SrPdAuGa2 intermetallic (space group I-4m2, no. 119) | r2SCAN | conventional cell volume (Z = 2): 208.4 Å³
NiMnGeO4 (space group Imma, no. 74) | r2SCAN+U | conventional cell volume (28 atoms): 296.2 Å³ | volume per atom: 10.58 Å³
Pb2HfTiO6 (lead hafnium titanium oxide) (space group Pmm2, no. 25) | rSCAN | conventional cell volume: 133.6 Å³ | number of formula units Z: 1
Gd4BiSbN4 (space group P4/mmm, no. 123) | r2SCAN | conventional cell volume (Z = 1): 216.5 Å³
LaCe2SnO (lanthanum cerium tin oxide) (space group P4/mmm, no. 123) | HSE06 (remark: doubtful) | conventional cell volume (Z = 1): 125.3 Å³
Hf6TaN7 (hafnium tantalum nitride) (space group R-3, no. 148) | r2SCAN | conventional cell volume (hexagonal axes): 480.9 Å³ | number of formula units Z: 3 | volume per atom: 11.45 Å³
Ba2SrCaO4 (barium strontium calcium oxide) (space group P2/m, no. 10) | r2SCAN | conventional cell volume: 146.1 Å³ | number of formula units Z: 1
zinc-blende beryllium selenide | optB88-vdW | conventional cell volume (Z = 4): 139.1 Å³ | volume per atom: 17.39 Å³
Rb2SrSn2Te4 (space group C2/m) | HSE06 | conventional cell volume (18 atoms): 709.6 Å³
Ru3Cu3Al2 intermetallic (space group R-3m, no. 166) | PET-OMat-S (machine-learned potential) | conventional cell volume (hexagonal axes, 24 atoms): 314.9 Å³
InGa2AlO6 (indium gallium aluminum oxide) (space group R3, no. 146) | PBE+D3(BJ) | conventional cell volume (hexagonal axes): 309.3 Å³ | number of atoms in the cell: 30
sulfur(IV) oxide (SO2) (space group P4_2/mbc, no. 135) | r2SCAN+D3(BJ) | conventional cell volume (Z = 8): 327.7 Å³